Simulation summary

| Compound | Space group | Method | Result |
|---|---|---|---|
| orthorhombic Al₁₀Ir₂Y | Cmcm | DFT (r2SCAN) | shortest Ir–Al bond length 2.57 Å; closest Al–Al contact distance 2.64 Å; shortest Y–Al bond length 3.12 Å |
| monoclinic SnZnY₂ | P2₁/m | DFT (r2SCAN) | shortest Zn–Sn bond length 2.75 Å; shortest Y–Zn bond length 3.07 Å |
| orthorhombic C₁₄H₁₈Br₄GeN₂ | Cmce | r²SCAN+rVV10 | shortest H–C bond length 1.08 Å; shortest N–C bond length 1.34 Å; closest C–C contact distance 1.38 Å; shortest N–Ge bond length 2.10 Å; shortest Ge–Br bond length 2.46 Å |
| Pd3Cu3Ag | P63/m | DFT (r2SCAN) | shortest Pd–Cu bond length 2.58 Å; shortest Cu–Ag bond length 2.69 Å |